As1 Li1 O4 Rb1 Tl1 (space group Cmc21, No. 36) | r2SCAN+rVV10 | total magnetization per formula unit 0.00 μ_B
Li(CF4)2(PF6) (space group P-1) | r2SCAN+rVV10 | net magnetic moment 0.00 μB per formula unit
Fe1 Pd1 (space group Pm-3m, No. 221) | DFT (r2SCAN) (remark: not the ground state) | magnetic moment 3.65 μB/formula unit
O7 Pu1 Tc2 (space group Cmc21, No. 36) | DFT (r2SCAN) (remark: the magnetic order is undecided) | total magnetic moment 4.03 μB per formula unit
Fe4 V1 Zr5 (space group P4/mmm, No. 123) | DFT (r2SCAN) | magnetic moment per formula unit 0.01 μB
NaBiS2 (space group I41/amd) | r2SCAN+rVV10 | net moment per formula unit 0.00 μB
EuO (space group Fm-3m) | DFT (PBE) | magnetic moment 6.95 μB/formula unit
Ca1 Pd1 Si1 (space group P21/c, No. 14) | revTPSS | total spin moment 0.00 μB per formula unit
L12 Mn3Ge | HISS (remark: other calculations of this phase find no net moment) | total magnetic moment 13.56 μB per formula unit
Au2 U1 (space group P6/mmm, No. 191) | DFT (r2SCAN) | magnetic moment 0.00 μB per formula unit
Ca3 O4 V1 (space group I4/mmm, No. 139) | r2SCAN+U | total spin moment 0.00 μB/formula unit
AlSnO2(BO3) (space group Cmc21) | DFT (r2SCAN) | magnetic moment per formula unit 0.00 μB